Simulation summary

formula	symmetry	system	functional	no. of unpaired e⁻ (charge 0)	no. of unpaired e⁻ (charge -1)
rhombohedral La₂GeI₂	R3̄m, No. 166	B_Ge	r²SCAN+rVV10 with HSE06 band edges	1	0.00